{"compound": "PrLuSe3", "space_group": "Cmcm", "method": "vdW-DF3-opt2", "unit-cell volume [Å³]": 518.4, "number of formula units Z": 4, "volume per atom [Å³]": 25.92}
{"compound": "PdNi7Ge7Si", "space_group": "Pm, monoclinic", "method": "PBE", "unit-cell volume [Å³]": 222.7, "number of atoms in the cell": 16, "volume per atom [Å³]": 13.92}